First-principles data

| Formula | Symmetry | Functional | Result |
|---|---|---|---|
| InAu₃Ag₃ | Imm2 | r²SCAN | unit cell volume 252.7 Å³; number of atoms in the cell 14 |
| Rh₅NiMg₂B₂ | P4/mbm | r²SCAN | unit cell volume 249.0 Å³; number of atoms in the cell 20 |
| zinc-blende CdSe | F-43m | PET-MAD-S 1.6 (machine-learned potential) | unit cell volume (Z = 4) 230.9 Å³ |
| La₆As₃PSe₂ | C2/m | r²SCAN+rVV10 | unit cell volume 688.1 Å³; number of atoms in the cell 24 |
| C₁₆H₁₇N | P2₁ | r²SCAN+rVV10 | unit cell volume (68 atoms) 617.4 Å³ |
| Li4CrO5 | C2/c | r²SCAN+rVV10 | unit cell volume 371.6 Å³; number of atoms in the cell 40 |
| Ni₇B₃ | P6₃mc | r²SCAN | unit cell volume (20 atoms) 178.8 Å³; volume per atom 8.940 Å³ |
| NbMo₂TiS₈ | P3m1 | PBE+D3(BJ) | unit cell volume (Z = 1) 213.8 Å³; volume per atom 17.82 Å³ |
| InTl₂CsCl₄ | I4mm | r²SCAN+rVV10 | unit cell volume 478.9 Å³; number of formula units Z 2 |
| Zn₃Cd₂Se₅ | I4̄m2 | HSE | unit cell volume 507.5 Å³; number of formula units Z 2; volume per atom 25.37 Å³ |
| LiMgB | Pnma | r²SCAN | unit cell volume 178.1 Å³; number of atoms in the cell 12; volume per atom 14.84 Å³ |
| 1T-RhTe2 | P-3m1 | GGA-PBEsol | unit cell volume 69.71 Å³; number of atoms in the cell 3 |
| V₂O₅ (vanadium pentoxide) | Pbam | r²SCAN | unit cell volume 190.3 Å³; number of formula units Z 2; volume per atom 13.59 Å³ |
| open-framework silicon (Si24) | - | EDIP (force field) | unit cell volume 536.0 Å³; number of atoms in the cell 24; volume per atom 22.33 Å³ |
| AlGa₂As₃ | Cm | GGA-PBEsol | unit cell volume (24 atoms) 546.5 Å³ |
| In2Te5(I) | Cc | r²SCAN+rVV10 | unit cell volume (28 atoms) 982.0 Å³ |
| Zn2SSe | P-4m2 | GGA-PBE | unit cell volume (4 atoms) 87.37 Å³ |
| CsCl-type thallium bromide | Pm3̄m | AM05 | unit cell volume 62.52 Å³; number of formula units Z 1; volume per atom 31.26 Å³ |
| ThInI | P4/nmm | r²SCAN+rVV10 | unit cell volume (6 atoms) 182.4 Å³ |
| AlGaP₂ | R3m | GGA-PBEsol | unit cell volume (hexagonal axes) 243.5 Å³; number of formula units Z 3 |
| In4Ga2N3As3 | P3m1 | GGA-PBEsol | unit cell volume 236.5 Å³; number of atoms in the cell 12 |
| Ti2VCu | P42/mmc | r²SCAN+D3(BJ) | unit cell volume (8 atoms) 112.4 Å³ |
| ZnIn₂SiTe₄ | I4̄2m | BEEF-vdW | unit cell volume (Z = 2) 516.0 Å³ |
| Ti2PtSe6 | C2/m | HSE06+D3(BJ) | unit cell volume 375.8 Å³; number of atoms in the cell 18 |